Computed values

Q: What does r²SCAN give for Cd₂HgTe₃ (Imm2, No. 44)?
A: The magnetic moment is 0.0 Bohr magnetons per atom.

Task: estimate the r²SCAN result for Al₃Ge₃ILi₄O₁₂ sodalite (temperature: 300 K).
Answer: phonon thermal conductivity 6.4 W m-1 K-1, lattice thermal conductivity κ_pure of isotopically pure material 6.5 W m-1 K-1, lattice thermal conductivity of a polycrystal with 100 nm grains 3.4 W m-1 K-1, phonon thermal diffusivity D_ph 3.2 mm²/s, volumetric heat capacity at constant volume 2.02 MJ/(m³ K) and heat-capacity-weighted phonon–phonon linewidth in per cent of frequency 1.4

Task: estimate the r²SCAN result for Ag₆In₆La (Immm, No. 71).
Answer: average Bader charge of La 1.40 e, average Bader charge of Ag -0.33 e and average Bader charge of In 0.09 e

Q: What does r²SCAN+SOC give for MoNNb (Pmn2₁, No. 31)?
A: The DOS within ~0.2 eV of E_F is 0.654 states/eV per atom.

Q: What does HISS give for a sheet of PbGe2Br6 (C2/m) (2 layers)?
A: The m_e* is 0.30 mₑ.

Q: What does r²SCAN give for CaTaO2 (C2/m)?
A: The calculated VBM–CBM gap is 0.0 eV.

Task: estimate the r²SCAN+rVV10 result for GdH₂NO₅ (P2₁, No. 4).
Answer: Curie–Weiss temperature -4.8 K

Q: What does r²SCAN with HSE06 band edges give for F on S's site in K2Ag4S3 (C2/m) (site 4i at 0.35 0 0.46) (remark: further charges may be stable)?
A: The (−/+) level relative to the valence band maximum is 0.77 eV and the (−/+) level's depth below the conduction band minimum is 0.11 eV.

Task: estimate the r²SCAN result for Mg3Ag (Pmmn).
Answer: ħω_p (intraband, unscreened) 7.12 eV, lowest plasmon energy 10.91 eV, Q_LSP (−ε′/ε″) at 633 nm 1.3, fraction of incident sunlight absorbed by an opaque specimen 20 %, luminous transmittance T_lum for a 10 nm thin film 18 % and energy width ΔE of the hyperbolic window 0.00 eV

Q: What does TASK give for Ag₂Au₂Ga (C2/c, No. 15)?
A: The calculated VBM–CBM gap is 0.0 eV.

Q: What does r²SCAN+rVV10 with HSE06 band edges give for Pa-3 MgSe2(110) on Fd-3m La2Zr2O7(110)?
A: The E_v(MgSe₂) - E_v(La₂Zr₂O₇) is 1.72 eV and the E_c(MgSe₂) - E_c(La₂Zr₂O₇) is -1.16 eV.

Task: estimate the r²SCAN result for Co₃Pt (Pmm2, No. 25).
Answer: average Bader charge of Co 0.25 e and average Bader charge of Pt -0.76 e

Q: What does r²SCAN give for ordered Na₀.₈Li₀.₂H (Immm, No. 71)?
A: The average H₂ desorption energy for complete release is 1.30 eV per molecule and the total releasable H₂ content by weight is 4.85 %.

Task: estimate the r²SCAN+U+rVV10 result for KCu2HfBr8 (P-1).
Answer: ΔH_f -1.2 eV atom⁻¹

Q: What does r²SCAN+U give for Sr4Mn3O10 (Cmce)?
A: The hole effective mass along a is 9.4 mₑ and the hole mass parallel to the c-axis is 28 mₑ.

Q: What does r²SCAN give for the 193Ir Mössbauer spectrum of Ag₃Ba₄Ir (Pm, No. 6)?
A: The iridium isomer shift referenced to metallic iridium is 1.69 mm/s.

Task: estimate the r²SCAN+rVV10 result for Bi₂CrS₆Sb (Pmn2₁, No. 31).
Answer: volumetric mass density 5.52 g/cm^3, formation energy with respect to competing phases 36 meV atom⁻¹ and atomization energy per atom 3.56 eV atom⁻¹

Q: What does r²SCAN+rVV10 give for Br₆DyPbTl (P3̄1c, No. 163)?
A: The Bader volume averaged over Tl sites is 33.2 Å^3, the Bader volume averaged over Pb sites is 25.4 Å^3, the Bader volume averaged over Dy sites is 16.0 Å^3 and the Bader volume averaged over Br sites is 41.4 Å^3.

Task: estimate the GW (G0W0 from r²SCAN) result for La₂Se₄Zn (Fd3̄m, No. 227).
Answer: calculated direct band gap 1.33 eV, VBM quasiparticle weight Z 0.75, Z_CBM 0.78, calculated fundamental gap including spin–orbit effects 1.21 eV and calculated E_g^dir (with SOC) 1.21 eV
As measured, La2Se4Zn (phase not stated) has a band gap of 1.86 eV.

Q: What does r²SCAN give for BaNpMoO6 (P312)?
A: The ΔH_f is -2.9 eV atom⁻¹.

Task: estimate the r²SCAN result for IrO₃Sr (Cmmm, No. 65).
Answer: ΔH_f -1.8 eV atom⁻¹

Q: What does PET-OMat-S (machine-learned potential) give for Pb₃SSe₃Sn (Pmm2, No. 25)?
A: The Voigt–Reuss–Hill shear modulus is 17.79 GPa, the Hill Young's modulus E_H is 46.67 GPa, the max. Γ phonon freq. (computed cell) is 178.2 1/cm, the VRH Poisson's ratio is 0.312, the longitudinal sound velocity v_l (polycrystalline) is 3.004 km s⁻¹ and the polycrystalline shear wave velocity is 1.571 km s⁻¹.

Q: What does r²SCAN give for IrTe₂Y₃Zr₃ (P6̄2m, No. 189)?
A: The maximum ρλ over the transport axes is 56.1 ×10⁻¹⁶ Ω m².

Task: estimate the r²SCAN result for BaCuO₇V₂ (Pnma, No. 62) (temperature: 300 K).
Answer: wavenumber below which vibrational modes carry 50% of the heat current 57 1/cm and wavenumber below which vibrational modes carry 90% of the heat current 264 1/cm